Simulation summary

[r²SCAN] rhombohedral RbYS₂ (R-3m): cell volume V (hexagonal axes, Z = 3) = 328.9 Å³